{"formula": "Ba3 O9 Sc4", "sg": "#148", "xc": "MACE-MPA-0 (machine-learned potential)", "lowest zone-center optical phonon frequency (negative if imaginary) [cm-1]": 51.94}
{"formula": "barringerite (diiron phosphide)", "xc": "r2SCAN", "percent change in lattice parameter a per 1% change in volume": 0.31, "Δc/c_0 in percent at a ΔV/V_0 of 1%": 0.38}
{"formula": "Ga2 Hf1 Ti2", "sg": "#127", "xc": "r2SCAN", "Ga–Ga nearest-neighbor distance [Å]": 2.51, "nearest-neighbour bond length d(Ti–Ga) [Å]": 2.63, "nearest-neighbour bond length d(Hf–Ga) [Å]": 2.88}
{"formula": "Hf2CBi", "sg": "P63/mmc", "xc": "r2SCAN", "computed energy band gap [eV]": 0.00}
{"formula": "C6H6CdN4", "sg": "P-1", "xc": "r2SCAN+rVV10", "elastic stiffness constant C24 [GPa]": 0.2, "elastic stiffness constant C25 [GPa]": 0.6, "elastic stiffness constant C26 [GPa]": -0.5, "elastic stiffness constant C34 [GPa]": -1.8, "elastic stiffness constant C35 [GPa]": 3.5, "elastic stiffness constant C36 [GPa]": 1.8}
{"formula": "CaTi2TeO8", "sg": "C2/m", "xc": "HSE06", "computed E_g^dir [eV]": 4.21, "bandgap calculated with spin–orbit coupling (SOC) [eV]": 3.69, "computed min. direct gap (incl. SOC) [eV]": 4.21}
{"formula": "B2 Li1 Ru2", "sg": "#127", "xc": "r2SCAN", "B–B nearest-neighbor distance [Å]": 1.93, "nearest-neighbour bond length d(Ru–B) [Å]": 2.22, "nearest-neighbour bond length d(Li–B) [Å]": 2.31}
{"formula": "Rb2Li2PuO4", "sg": "C2/m", "xc": "r2SCAN", "effective mass of holes at 6° to the a-axis [m₀]": 11}
{"formula": "Ca6 Se1 Te5 (010)", "sg": "#12", "case": "Ca2Te2-terminated, with Ca2TeSe beneath", "xc": "r2SCAN+rVV10", "surface energy γ [J m-2]": 0.78}
{"formula": "Be2 F8 Ga1 K1", "sg": "#12", "xc": "r2SCAN", "m*_h (11° off [10−1]) [m₀]": 7.2, "b-axis hole mass m_h,b [m₀]": 12, "m*_h (9° off [101]) [m₀]": 27}
{"formula": "Ca1 Pa1 S6 U1", "sg": "#163", "xc": "r2SCAN+rVV10", "effective mass of conduction electrons within the a–b plane [m₀]": 12, "electron effective mass along c [m₀]": 12}
{"formula": "melt-quenched amorphous AlSiHfON (16 at.% Al, 13.7 at.% Si, 8.4 at.% Hf, 48.8 at.% O and 13 at.% N)", "xc": "r2SCAN+rVV10", "remark": "a learned potential made the glass", "Cahill-Pohl minimum thermal conductivity at room temperature [W/mK]": 1.2, "Cahill–Pohl κ_min(T → ∞) [W/mK]": 1.4, "longitudinal sound velocity v_l [km/s]": 6.15, "shear sound velocity [km/s]": 3.44}
{"formula": "Ir6 Ti1 W1", "sg": "#123", "xc": "mBEEF", "DOS within ~0.2 eV of E_F [states/eV per atom]": 0.330}
{"formula": "Be1 Hg1 S2", "sg": "#122", "xc": "r2SCAN", "F_vib(50 K) [meV atom⁻¹]": 48, "F_vib(100 K) [meV atom⁻¹]": 44, "F_vib(200 K) [meV atom⁻¹]": 27, "F_vib(298 K) [meV atom⁻¹]": 2, "F_vib(600 K) [meV atom⁻¹]": -115, "F_vib(1000 K) [meV atom⁻¹]": -328}
{"formula": "K2GeSeS2", "sg": "P-1", "xc": "r2SCAN+rVV10", "cell volume per atom [Å^3/atom]": 28.6}
{"formula": "Rh1 Sb1 Sc1", "sg": "#62", "xc": "r2SCAN", "reflectivity at 450 nm [%]": 44, "reflectivity at 550 nm [%]": 45, "reflectivity at 633 nm [%]": 43, "reflectivity at 650 nm [%]": 43}
{"formula": "O1 Pt3 Zr1", "sg": "#221", "xc": "r2SCAN", "E_form [eV per atom]": -0.15}
{"formula": "As1 Ca1 F1 Mg1 O4", "sg": "#15", "case": "Bi-for-Ca substitution (Bi(Ca)), 1 in 4", "xc": "PBEsol", "substitution energy E_sub [eV]": 6.39}
{"formula": "Al3 B1 N3 Sb1", "sg": "#156", "xc": "PBEsol", "lowest zone-center optical phonon frequency (negative if imaginary) [cm-1]": 46.95}
{"formula": "Ca1 Cr1 O6 Si2", "sg": "#15", "xc": "r2SCAN+U", "remark": "has imaginary modes", "largest imaginary phonon frequency [cm-1]": -141, "upper limit of the phonon spectrum [cm-1]": 1132, "maximum longitudinal phonon frequency at the Gamma point [cm-1]": 1114}
{"formula": "Ba1 In9 Sr2", "sg": "#166", "xc": "r2SCAN", "In–In nearest-neighbor distance [Å]": 3.06, "nearest-neighbour bond length d(Sr–In) [Å]": 3.61, "nearest-neighbour bond length d(Ba–In) [Å]": 3.70}
{"formula": "Bi1 Cu4 Sr1", "sg": "#216", "xc": "r2SCAN", "reflectivity at 450 nm [%]": 59, "reflectivity at 550 nm [%]": 56, "reflectivity at 633 nm [%]": 53, "reflectivity at 650 nm [%]": 58}
{"formula": "Be1 Cd1 Ge2 P4", "sg": "#82", "xc": "r2SCAN", "elastic stiffness constant C11 [GPa]": 129, "elastic stiffness constant C12 [GPa]": 55.8, "elastic stiffness constant C13 [GPa]": 57.9, "elastic stiffness constant C33 [GPa]": 132, "elastic stiffness constant C44 [GPa]": 65.0, "elastic stiffness constant C66 [GPa]": 63.6}
{"formula": "Ag9 B1 S6", "sg": "#1", "case": "neutral S vacancy (V(S)) (site 6 of 6), 32-atom cell", "xc": "rev-vdW-DF2", "computed maximum bandgap in the neighbourhood of the Fermi energy [eV]": 0.707, "computed ε(lowest unoccupied) − ε(highest occupied) [eV]": 0.707}
{"formula": "α-Al2O3", "sg": "R-3c", "case": "Y on Al's site next to interstitial O", "xc": "PBE0", "trap level E_t − E_v (+2/+1) [eV]": 0.62, "trap level E_t − E_v (+1/0) [eV]": 1.56}
{"formula": "Bi1 Cu1 S3 Sr1", "sg": "#62", "xc": "r2SCAN shifted to the HSE06 gap + SOC", "static index of refraction (electronic only)": 2.95, "electronic dielectric constant": 8.70, "refractive index n (λ = 589 nm)": 3.52, "static electronic birefringence": 0.100, "birefringence Δn at 589 nm": 0.366, "lowest photon energy with direct absorption coefficient α_dir ≥ 1 μm⁻¹ [eV]": 1.67}
{"formula": "Co15 Ni2 Pd1", "sg": "#162", "xc": "r2SCAN", "density ρ [g/cm³]": 9.28, "cohesion energy [eV per atom]": 4.65, "DOS at E_F [per eV per atom]": 0.79}
{"formula": "InHfTaO6", "sg": "P-31c", "case": "at 300 K", "xc": "r2SCAN", "a-axis lattice thermal conductivity of a single 100 nm grain [W/mK]": 5.0, "intragrain lattice thermal conductivity along b for a grain size of 100 nm [W/mK]": 5.0, "lattice thermal conductivity κ_L of an individual 100 nm crystallite along the c axis [W/mK]": 3.9}
{"formula": "Co2NiCuAl4", "sg": "P4mm", "xc": "PBEsol", "a [Å]": 2.851, "c-axis lattice parameter [Å]": 11.57}
{"formula": "Cu2Au2Sn", "sg": "P4/mbm", "case": "119Sn Mössbauer spectrum", "xc": "r2SCAN", "chemical isomer shift of tin relative to SnO2 or CaSnO3 [mm/s]": 2.28, "electric quadrupole splitting at the tin nucleus [mm/s]": -1.05, "electric field gradient (EFG) V_zz at tin nuclei [×10²¹ V/m²]": 12.7, "Sn quadrupolar asymmetry parameter η_Q": 0.00}
{"formula": "Mn1 Rh3 Zn3", "sg": "#166", "xc": "r2SCAN", "plasma frequency [eV]": 4.31, "v_F,rms [×10⁵ m/s]": 5.46, "figure of merit ρ_0λ [×10⁻¹⁶ Ω m²]": 15.3, "smallest principal plasma frequency [eV]": 3.94, "largest principal value of ω_p [eV]": 4.48, "best-axis ρλ [×10⁻¹⁶ Ω m²]": 14.0}
{"formula": "γ-indium(II) selenide", "sg": "#160", "case": "conduction electrons", "xc": "r2SCAN + SOC", "600 K Seebeck coefficient when doped to 1e+18 carriers per cubic centimeter [μV/K]": -318, "600 K Seebeck coefficient when doped to 1e+19 carriers per cubic centimeter [μV/K]": -143, "600 K Seebeck coefficient when doped to 1e+20 carriers per cubic centimeter [μV/K]": -52}